First-principles data

Calculations on zinc-blende AlAs (space group F-43m) (temperature: 300) with hybrid DFT (HSE06) yield a κ_ph at room temperature along the most thermally conductive direction, from the BTE at the HSE06 level of 97.91 W/mK, an average isotopically pure lattice thermal conductivity at room temperature (BTE, HSE06) of 97.91 W/mK, a 4-phonon scattering normalised by total scattering for heat-transporting modes at room temperature (phonon Boltzmann equation, HSE06 hybrid DFT) of 17.1 %, a Λ at κ_cum/κ_L = 0.5 (HSE06 phonon BTE, 300 K) of 377.1 nm, an aa component of the lattice thermal conductivity tensor at room temperature (phonon Boltzmann equation, DFT-HSE06) of 97.91 W/mK and a bb component of the lattice thermal conductivity tensor at room temperature (BTE with HSE06 force constants) of 97.91 W/mK. As measured, it has a thermal conductivity of 84 W/(m K) (bulk, approximate value).
With hybrid DFT (HSE06), we obtain for Ni(BrO₃)₂ (space group P2₁) (temperature: 300) (remark: without scattering by spins) a κ_ph at room temperature along the most thermally conductive direction, from the BTE at the HSE06 level of 1.41 W/mK, an average isotopically pure lattice thermal conductivity at room temperature (BTE, HSE06) of 1.04 W/mK, an aa component of the lattice thermal conductivity tensor at room temperature (phonon Boltzmann equation, DFT-HSE06) of 1.40 W/mK, a bb component of the lattice thermal conductivity tensor at room temperature (BTE with HSE06 force constants) of 0.57 W/mK and a HSE06 κ_ph(300 K) along the crystallographic c axis from the Peierls–Boltzmann equation of 1.13 W/mK.